r2SCAN meta-GGA run on Ca5Pd2Pt (I4/mcm) finished: unscreened plasma energy of the conduction electrons = 2.43 eV, minimum unscreened ħω_p over polarizations = 2.27 eV, energy of the lowest plasmon mode = 9.67 eV, plasmonic quality factor −ε1/ε2 at 633 nm = 0.56, fraction of incident sunlight absorbed by an opaque specimen = 42 %, daylight transmittance of a 10 nm film = 43 %
r2SCAN meta-GGA run on hexagonal Zr5Si3B (P6_3/mcm) finished: unscreened plasma energy of the conduction electrons = 2.76 eV, minimum unscreened ħω_p over polarizations = 2.07 eV, energy of the lowest plasmon mode = 17.63 eV, fraction of incident sunlight absorbed by an opaque specimen = 49 %, daylight transmittance of a 10 nm film = 22 %, spectral width of the hyperbolic regime = 0.00 eV
r2SCAN meta-GGA run on orthorhombic ordered BaIn0.5Al0.5 (Amm2) finished: unscreened plasma energy of the conduction electrons = 1.58 eV, minimum unscreened ħω_p over polarizations = 1.20 eV, energy of the lowest plasmon mode = 9.16 eV, plasmonic quality factor −ε1/ε2 at 633 nm = 0.01, fraction of incident sunlight absorbed by an opaque specimen = 51 %, daylight transmittance of a 10 nm film = 37 %
r2SCAN meta-GGA run on cubic ScZrRhCu intermetallic (F-43m) finished: unscreened plasma energy of the conduction electrons = 4.54 eV, energy of the lowest plasmon mode = 13.20 eV, plasmonic quality factor −ε1/ε2 at 633 nm = 0.14, fraction of incident sunlight absorbed by an opaque specimen = 42 %, daylight transmittance of a 10 nm film = 41 %, average imaginary part of the interband relative permittivity (800–2500 nm) = 40
r2SCAN meta-GGA run on WRh2Zn (P4/mmm) finished: unscreened plasma energy of the conduction electrons = 6.55 eV, minimum unscreened ħω_p over polarizations = 6.36 eV, energy of the lowest plasmon mode = 13.09 eV, plasmonic quality factor −ε1/ε2 at 633 nm = 0.04, fraction of incident sunlight absorbed by an opaque specimen = 37 %, daylight transmittance of a 10 nm film = 18 %
r2SCAN meta-GGA run on tetragonal TaPd9Al2 intermetallic (P4/mmm) finished: unscreened plasma energy of the conduction electrons = 3.17 eV, minimum unscreened ħω_p over polarizations = 2.73 eV, fraction of incident sunlight absorbed by an opaque specimen = 40 %, daylight transmittance of a 10 nm film = 12 %, spectral width of the hyperbolic regime = 0.00 eV, average imaginary part of the interband relative permittivity (800–2500 nm) = 31
r2SCAN meta-GGA run on Ca2Mg (I4/mmm) finished: unscreened plasma energy of the conduction electrons = 4.95 eV, plasmonic quality factor −ε1/ε2 at 633 nm = 2.1, fraction of incident sunlight absorbed by an opaque specimen = 26 %, daylight transmittance of a 10 nm film = 59 %, spectral width of the hyperbolic regime = 0.00 eV
r2SCAN meta-GGA run on tetragonal Ti3Al5 intermetallic (P4/mmm) finished: unscreened plasma energy of the conduction electrons = 2.81 eV, minimum unscreened ħω_p over polarizations = 2.31 eV, energy of the lowest plasmon mode = 16.67 eV, plasmonic quality factor −ε1/ε2 at 633 nm = 0.00, fraction of incident sunlight absorbed by an opaque specimen = 42 %, daylight transmittance of a 10 nm film = 22 %
r2SCAN meta-GGA run on tetragonal Mg4CuZn intermetallic (I422) finished: unscreened plasma energy of the conduction electrons = 6.76 eV, minimum unscreened ħω_p over polarizations = 6.48 eV, energy of the lowest plasmon mode = 11.53 eV, plasmonic quality factor −ε1/ε2 at 633 nm = 2.1, fraction of incident sunlight absorbed by an opaque specimen = 15 %, daylight transmittance of a 10 nm film = 24 %
r2SCAN meta-GGA run on orthorhombic La3Cu4Zn4 intermetallic (Immm) finished: unscreened plasma energy of the conduction electrons = 3.50 eV, minimum unscreened ħω_p over polarizations = 3.04 eV, energy of the lowest plasmon mode = 12.29 eV, plasmonic quality factor −ε1/ε2 at 633 nm = 0.66, fraction of incident sunlight absorbed by an opaque specimen = 33 %, daylight transmittance of a 10 nm film = 29 %
r2SCAN meta-GGA run on orthorhombic ordered MgIn1.5Ga0.5 (Pmm2) finished: unscreened plasma energy of the conduction electrons = 8.31 eV, minimum unscreened ħω_p over polarizations = 7.49 eV, energy of the lowest plasmon mode = 11.61 eV, plasmonic quality factor −ε1/ε2 at 633 nm = 1.9, fraction of incident sunlight absorbed by an opaque specimen = 13 %, daylight transmittance of a 10 nm film = 19 %
r2SCAN meta-GGA run on monoclinic VMo4Al intermetallic (C2/m) finished: unscreened plasma energy of the conduction electrons = 3.61 eV, minimum unscreened ħω_p over polarizations = 3.27 eV, energy of the lowest plasmon mode = 22.84 eV, fraction of incident sunlight absorbed by an opaque specimen = 38 %, daylight transmittance of a 10 nm film = 14 %, spectral width of the hyperbolic regime = 0.00 eV
r2SCAN meta-GGA run on BaAgAl2Sn (I4mm) finished: unscreened plasma energy of the conduction electrons = 3.96 eV, minimum unscreened ħω_p over polarizations = 1.67 eV, energy of the lowest plasmon mode = 11.83 eV, fraction of incident sunlight absorbed by an opaque specimen = 44 %, daylight transmittance of a 10 nm film = 18 %, spectral width of the hyperbolic regime = 0.03 eV
r2SCAN meta-GGA run on Sr2AlSn (P21/m) finished: unscreened plasma energy of the conduction electrons = 2.14 eV, minimum unscreened ħω_p over polarizations = 1.27 eV, energy of the lowest plasmon mode = 10.93 eV, fraction of incident sunlight absorbed by an opaque specimen = 57 %, daylight transmittance of a 10 nm film = 31 %, spectral width of the hyperbolic regime = 0.14 eV
r2SCAN meta-GGA run on orthorhombic NbV2Rh intermetallic (Ama2) finished: unscreened plasma energy of the conduction electrons = 3.62 eV, minimum unscreened ħω_p over polarizations = 3.52 eV, energy of the lowest plasmon mode = 10.72 eV, plasmonic quality factor −ε1/ε2 at 633 nm = 0.26, fraction of incident sunlight absorbed by an opaque specimen = 32 %, daylight transmittance of a 10 nm film = 12 %
r2SCAN meta-GGA run on monoclinic MgPd2ZnGa intermetallic (P2_1/m) finished: unscreened plasma energy of the conduction electrons = 5.99 eV, minimum unscreened ħω_p over polarizations = 5.03 eV, energy of the lowest plasmon mode = 15.11 eV, plasmonic quality factor −ε1/ε2 at 633 nm = 0.75, fraction of incident sunlight absorbed by an opaque specimen = 33 %, daylight transmittance of a 10 nm film = 36 %
r2SCAN meta-GGA run on Ag8In2Sn (C2/m) finished: unscreened plasma energy of the conduction electrons = 7.00 eV, minimum unscreened ħω_p over polarizations = 6.71 eV, energy of the lowest plasmon mode = 8.84 eV, plasmonic quality factor −ε1/ε2 at 633 nm = 1.1, fraction of incident sunlight absorbed by an opaque specimen = 21 %, daylight transmittance of a 10 nm film = 26 %
r2SCAN meta-GGA run on tetragonal Ca2MgAg4Zn3 intermetallic (P-4m2) finished: unscreened plasma energy of the conduction electrons = 5.91 eV, minimum unscreened ħω_p over polarizations = 5.62 eV, energy of the lowest plasmon mode = 8.71 eV, plasmonic quality factor −ε1/ε2 at 633 nm = 2.2, fraction of incident sunlight absorbed by an opaque specimen = 17 %, daylight transmittance of a 10 nm film = 40 %
r2SCAN meta-GGA run on orthorhombic YSc5Zn6 intermetallic (Immm) finished: unscreened plasma energy of the conduction electrons = 3.95 eV, minimum unscreened ħω_p over polarizations = 3.45 eV, energy of the lowest plasmon mode = 13.26 eV, fraction of incident sunlight absorbed by an opaque specimen = 48 %, daylight transmittance of a 10 nm film = 29 %, spectral width of the hyperbolic regime = 0.00 eV
r2SCAN meta-GGA run on ScGaAl2 (P4/mmm) finished: unscreened plasma energy of the conduction electrons = 6.03 eV, minimum unscreened ħω_p over polarizations = 5.95 eV, energy of the lowest plasmon mode = 15.23 eV, fraction of incident sunlight absorbed by an opaque specimen = 39 %, daylight transmittance of a 10 nm film = 10 %, spectral width of the hyperbolic regime = 0.00 eV
r2SCAN meta-GGA run on orthorhombic Pd6Au2Si (palladium gold silicide) (Amm2) finished: unscreened plasma energy of the conduction electrons = 4.98 eV, minimum unscreened ħω_p over polarizations = 4.10 eV, plasmonic quality factor −ε1/ε2 at 633 nm = 0.40, fraction of incident sunlight absorbed by an opaque specimen = 36 %, daylight transmittance of a 10 nm film = 26 %, spectral width of the hyperbolic regime = 0.00 eV
r2SCAN meta-GGA run on monoclinic Ni8ZnGe2 (nickel zinc germanide) (C2/m) finished: unscreened plasma energy of the conduction electrons = 3.86 eV, minimum unscreened ħω_p over polarizations = 3.65 eV, energy of the lowest plasmon mode = 17.68 eV, plasmonic quality factor −ε1/ε2 at 633 nm = 0.48, fraction of incident sunlight absorbed by an opaque specimen = 37 %, daylight transmittance of a 10 nm film = 30 %
r2SCAN meta-GGA run on cubic Mn2ZrAl intermetallic (Fm-3m) finished: unscreened plasma energy of the conduction electrons = 4.90 eV, energy of the lowest plasmon mode = 15.56 eV, plasmonic quality factor −ε1/ε2 at 633 nm = 0.51, fraction of incident sunlight absorbed by an opaque specimen = 40 %, daylight transmittance of a 10 nm film = 39 %, average imaginary part of the interband relative permittivity (800–2500 nm) = 39
r2SCAN meta-GGA run on monoclinic YZrNi2 intermetallic (P2_1/m) finished: unscreened plasma energy of the conduction electrons = 3.18 eV, minimum unscreened ħω_p over polarizations = 2.63 eV, energy of the lowest plasmon mode = 13.80 eV, fraction of incident sunlight absorbed by an opaque specimen = 41 %, daylight transmittance of a 10 nm film = 22 %, spectral width of the hyperbolic regime = 0.00 eV
r2SCAN meta-GGA run on tetragonal ZrTi2Rh3 intermetallic (P4/mmm) finished: unscreened plasma energy of the conduction electrons = 3.62 eV, minimum unscreened ħω_p over polarizations = 2.29 eV, energy of the lowest plasmon mode = 10.79 eV, plasmonic quality factor −ε1/ε2 at 633 nm = 0.06, fraction of incident sunlight absorbed by an opaque specimen = 42 %, daylight transmittance of a 10 nm film = 25 %
r2SCAN meta-GGA run on orthorhombic V12RhSi3 (vanadium rhodium silicide) (Pmmm) finished: unscreened plasma energy of the conduction electrons = 2.35 eV, minimum unscreened ħω_p over polarizations = 2.28 eV, energy of the lowest plasmon mode = 19.50 eV, plasmonic quality factor −ε1/ε2 at 633 nm = 0.18, fraction of incident sunlight absorbed by an opaque specimen = 34 %, daylight transmittance of a 10 nm film = 15 %
r2SCAN meta-GGA run on orthorhombic ordered Sr0.5Ca0.5Mg3 (Amm2) finished: unscreened plasma energy of the conduction electrons = 4.53 eV, minimum unscreened ħω_p over polarizations = 4.30 eV, energy of the lowest plasmon mode = 9.90 eV, plasmonic quality factor −ε1/ε2 at 633 nm = 2.1, fraction of incident sunlight absorbed by an opaque specimen = 19 %, daylight transmittance of a 10 nm film = 41 %
r2SCAN+rVV10 run on tetragonal Sc2Sr2Sb2S (I4/mmm) finished: unscreened plasma energy of the conduction electrons = 2.30 eV, minimum unscreened ħω_p over polarizations = 1.38 eV, energy of the lowest plasmon mode = 13.37 eV, fraction of incident sunlight absorbed by an opaque specimen = 65 %, daylight transmittance of a 10 nm film = 44 %, spectral width of the hyperbolic regime = 0.00 eV
r2SCAN meta-GGA run on ZrTa2W (P4/mmm) finished: unscreened plasma energy of the conduction electrons = 6.05 eV, minimum unscreened ħω_p over polarizations = 4.92 eV, energy of the lowest plasmon mode = 21.13 eV, plasmonic quality factor −ε1/ε2 at 633 nm = 0.05, fraction of incident sunlight absorbed by an opaque specimen = 38 %, daylight transmittance of a 10 nm film = 21 %
r2SCAN meta-GGA run on tetragonal La2MgNi intermetallic (P4/mmm) finished: unscreened plasma energy of the conduction electrons = 3.98 eV, minimum unscreened ħω_p over polarizations = 3.44 eV, energy of the lowest plasmon mode = 10.98 eV, plasmonic quality factor −ε1/ε2 at 633 nm = 0.21, fraction of incident sunlight absorbed by an opaque specimen = 40 %, daylight transmittance of a 10 nm film = 25 %
r2SCAN meta-GGA run on Ba4AuN (Cmcm) finished: unscreened plasma energy of the conduction electrons = 1.71 eV, minimum unscreened ħω_p over polarizations = 1.55 eV, energy of the lowest plasmon mode = 6.11 eV, fraction of incident sunlight absorbed by an opaque specimen = 60 %, daylight transmittance of a 10 nm film = 56 %, spectral width of the hyperbolic regime = 0.00 eV
r2SCAN meta-GGA run on cubic TaNi2Zn intermetallic (Fm-3m) finished: unscreened plasma energy of the conduction electrons = 4.34 eV, energy of the lowest plasmon mode = 16.02 eV, fraction of incident sunlight absorbed by an opaque specimen = 46 %, daylight transmittance of a 10 nm film = 20 %, average imaginary part of the interband relative permittivity (800–2500 nm) = 31